Computed values

When HgMg26Se27 (Fm-3m, cubic) is calculated with hybrid DFT (HSE06), the volume of the conventional unit cell (216 atoms) is 4443 Å³.
When realgar (AsS) (P21/c, monoclinic) is calculated with r2SCAN+D3(BJ), the unit cell volume is 797.7 Å³, the number of formula units Z is 16 and the volume per atom is 24.93 Å³.
We ran DFT (r2SCAN) on SnZrMg14 (P-6m2, hexagonal) and found that its unit cell volume is 359.2 Å³ and its number of formula units Z is 1.
When Zn2Cd2Mg2Te5S (C2, monoclinic) is calculated with DFT-PBEsol, the unit-cell volume (Z = 2) is 715.7 Å³.
We ran r2SCAN+D3(BJ) on SnAg2Cl6 (R-3, rhombohedral) and found that its cell volume V (hexagonal axes) is 647.7 Å³, its number of formula units Z is 3 and its volume per atom is 23.99 Å³.
When Pt6HfCr (P4/mmm, tetragonal) is calculated with DFT-PBEsol, the unit-cell volume is 121.5 Å³, the number of atoms in the cell is 8 and the volume per atom is 15.19 Å³.
We ran DFT-PBEsol on InAl7P3As2Sb3 (Pm, monoclinic) and found that its unit cell volume (16 atoms) is 395.8 Å³ and its volume per atom is 24.74 Å³.
When Pd6Ca2C (Fm-3m, cubic) is calculated with DFT (r2SCAN), the volume of the conventional unit cell is 566.3 Å³ and the number of formula units Z is 4.
We ran MS-PBEl on AlCaSb (I4/mmm, tetragonal) and found that its unit-cell volume is 311.9 Å³ and its number of formula units Z is 4.
When AuSbTe (C2/c, monoclinic) is calculated with PET-OMAD-S (machine-learned potential) (remark: doubtful: it relaxed to a cell whose proportions differ from the given one's by over 8%), the volume of the unit cell is 617.6 Å³ and the number of atoms in the cell is 24.
We ran PET-MAD-S 1.6 (machine-learned potential) on NaSb (P4/mmm, tetragonal) and found that its unit cell volume is 51.45 Å³ and its number of atoms in the cell is 2.
When 2H-AlCuO2 is calculated with r2SCAN+U+rVV10, the cell volume V is 78.56 Å³ and the number of atoms in the cell is 8.
When KAsCO (R3m, rhombohedral) is calculated with DFT-PBEsol, the conventional cell volume (hexagonal axes, 12 atoms) is 330.5 Å³.
We ran r2SCAN+U on V3NaO8 (C2/c, monoclinic) and found that its volume of the unit cell is 515.0 Å³ and its number of atoms in the cell is 48.
We ran SevenNet-l3i5 (machine-learned potential) on eta-Sn4Au (Ccce, orthorhombic) and found that its unit-cell volume (Z = 4) is 526.6 Å³.
When SnIr3Ti3Li3Si2 (Imm2, orthorhombic) is calculated with PET-OMAD-S (machine-learned potential), the unit cell volume (Z = 2) is 331.1 Å³.
When TiFeBiPbO6 (R3, rhombohedral) is calculated with r2SCAN+U, the unit-cell volume (hexagonal axes, 30 atoms) is 380.4 Å³ and the volume per atom is 12.68 Å³.
When Pd2CaSrSi2 (P4mm, tetragonal) is calculated with HSE12s+SOC, the volume of the unit cell is 131.4 Å³ and the number of atoms in the cell is 6.
We ran DFT-PBEsol on TiHfSrBaO6 (P4/nmm, tetragonal) and found that its unit cell volume is 263.9 Å³ and its number of atoms in the cell is 20.
When MgCaCs2As2 (P-4m2, tetragonal) is calculated with HISS, the volume of the conventional unit cell is 203.0 Å³, the number of atoms in the cell is 6 and the volume per atom is 33.84 Å³.
We ran PBE+D3(BJ) on SnPtS2Se2 (P3m1, trigonal) and found that its cell volume is 130.1 Å³ and its number of formula units Z is 1.
When Mg4SeTe3 (P-6m2, hexagonal) is calculated with DFT-PBEsol, the unit-cell volume is 194.9 Å³ and the number of atoms in the cell is 8.
When Sr3BaCl4Br4 (I4mm, tetragonal) is calculated with r2SCAN+SOC, the unit cell volume is 774.4 Å³ and the number of atoms in the cell is 24.
We ran MACE-MPA-0 (machine-learned potential) on NiHfGe2 (Pmn21, orthorhombic) and found that its unit-cell volume is 129.9 Å³, its number of formula units Z is 2 and its volume per atom is 16.24 Å³.